Computed values

We ran r2SCAN+U on Fe₃B₇O₁₃Cl (space group R3c, no. 161) (at 300 K) and found that its wavenumber below which vibrational modes carry 50% of the heat current is 71 cm⁻¹ and its wavenumber below which vibrational modes carry 90% of the heat current is 221 cm⁻¹. When IrLaSbO (space group P4/nmm, no. 129) is calculated with r2SCAN meta-GGA, the ħω_p (intraband, unscreened) is 3.09 eV, the minimum unscreened plasma energy over polarizations is 0.80 eV, the lowest plasmon energy is 13.69 eV, the onset of interband transitions is 0.56 eV, the solar absorptance αs (opaque) is 62 % and the T_vis of a 10 nm film is 33 %. We ran r2SCAN+D3(BJ)-ATM on K3LuTa2O8 (space group P-3m1) and found that its softest optical mode frequency at q = 0 (negative if unstable) is -32.22 cm⁻¹, its average high-frequency dielectric constant is 3.041, its long-wavelength index of refraction (isotropic average) is 1.744 and its ne − no is 0.038. We ran r2SCAN meta-GGA on K3ScV2O8 (space group P-3m1) and found that its electric field gradient Vzz at Sc is -0.66 ×10²¹ V/m², its scandium electric field gradient (EFG) asymmetry parameter is 0.00, its absolute value of eQV_zz/h at the scandium nucleus is 3.49 MHz, its highest ν_NQR(Sc) is 0.749 MHz, its electric field gradient Vzz at V is -2.69 ×10²¹ V/m² and its vanadium electric field gradient (EFG) asymmetry parameter is 0.00.